First-principles data

Compound  Symmetry  Method  Remark  Result
CsThAgPo3  P21/m  r²SCAN+rVV10  -  unit cell volume (12 atoms) 488.2 Å³
Ni2CrGeO6  P1, triclinic  r²SCAN+U  -  volume of the unit cell 96.30 Å³; number of atoms in the cell 10; volume per atom 9.630 Å³
NbTe3  P21/m, monoclinic  r²SCAN+D3(BJ)  -  cell volume 217.5 Å³; number of formula units Z 2; volume per atom 27.19 Å³
LiHgCrF6  P-31c, trigonal  PBE+U  -  unit cell volume 236.5 Å³; number of atoms in the cell 18
Na2Sn2O3  I213, cubic  DFT-r2SCAN  -  unit cell volume (Z = 4) 462.3 Å³
RbAg2Cl3  Cmc21, orthorhombic  DFT-HSE06  -  cell volume V (24 atoms) 787.4 Å³; volume per atom 32.81 Å³
SrPbY4O8  Amm2, orthorhombic  MACE-MPA-0 (machine-learned potential)  -  cell volume (Z = 2) 435.8 Å³
Ba10CaLa  I4/mmm  MACE-MPA-0 (machine-learned potential)  -  unit cell volume (24 atoms) 1381 Å³
CsYSe2  P63/mmc, hexagonal  DFT-r2SCAN  -  volume of the conventional unit cell (Z = 2) 260.2 Å³; volume per atom 32.53 Å³
ordered Sn0.5Si0.5O2  Pc, monoclinic  DFT-PBEsol  -  cell volume 207.4 Å³; number of atoms in the cell 12
SrCaYAgSe4  P2/m, monoclinic  DFT-PBEsol  -  unit-cell volume 202.3 Å³; number of formula units Z 1
CaZnMo2O8  I-4, tetragonal  DFT-PBEsol  -  cell volume V 280.6 Å³; number of atoms in the cell 24
TiIrPt  P63/mmc, hexagonal  DFT-PBEsol  -  unit cell volume 88.16 Å³; number of formula units Z 2
Ta9Zn  Cmmm  DFT-r2SCAN  -  unit cell volume (Z = 2) 353.4 Å³
Mg3Mo2WRh6  Cmmm  DFT-r2SCAN  -  cell volume V 353.4 Å³; number of atoms in the cell 24; volume per atom 14.73 Å³
K2Pt3Se4  Fmmm, orthorhombic  r²SCAN+rVV10  -  volume of the conventional unit cell (Z = 4) 912.2 Å³
YNi3Zn2  P6/mmm, hexagonal  BEEF-vdW  -  cell volume V (Z = 1) 90.70 Å³
IrGe  P63/mmc, hexagonal  SevenNet-0 (machine-learned potential)  -  cell volume V (Z = 2) 66.29 Å³
Ni15GaGe4  P4/mmm  DFT-r2SCAN  -  conventional cell volume (20 atoms) 220.6 Å³; volume per atom 11.03 Å³
TiWMoCo  Imm2, orthorhombic  PET-OMat-S (machine-learned potential)  -  unit-cell volume 118.2 Å³; number of formula units Z 2; volume per atom 14.77 Å³
SiH2F2  Fmm2, orthorhombic  optB86b-vdW  -  unit cell volume 267.2 Å³; number of formula units Z 4
C11H17Br2N3Zn  P-1  r²SCAN+rVV10  -  unit cell volume (Z = 2) 681.4 Å³; volume per atom 10.02 Å³
ScS2  P-1, triclinic  DFT-r2SCAN  -  unit cell volume (Z = 2) 121.3 Å³
Na2SrO2  P-3m1, trigonal  DFT-r2SCAN  -  cell volume 75.13 Å³; number of formula units Z 1
Mo3VS8  Pmm2, orthorhombic  GFN1-xTB (tight binding)  doubtful: it relaxed to a cell whose proportions differ from the given one's by over 8%  unit-cell volume (Z = 1) 206.0 Å³; volume per atom 17.16 Å³
InS2  R3m, rhombohedral  rev-vdW-DF2  -  unit cell volume (hexagonal axes) 194.5 Å³; number of atoms in the cell 9
MgCu2-type ZrW2  -  DFT-r2SCAN  -  conventional cell volume (24 atoms) 444.5 Å³
PtV2S6  C2/m, monoclinic  rVV10  -  unit cell volume 327.0 Å³; number of formula units Z 2; volume per atom 18.17 Å³
Ba2InO4  I4/mmm, tetragonal  DFT-r2SCAN  -  cell volume 237.3 Å³; number of atoms in the cell 14
Cu2HgTiSe2Te2  Fmm2  PET-OMAD-S (machine-learned potential)  -  unit cell volume (32 atoms) 810.2 Å³; volume per atom 25.32 Å³
ordered Mg0.25Zn0.75O  P3m1, trigonal  rigid-ion Morse (force field)  -  unit-cell volume 93.88 Å³; number of atoms in the cell 8
wurtzite boron arsenide  -  optB86b-vdW  -  volume of the conventional unit cell 55.54 Å³; number of formula units Z 2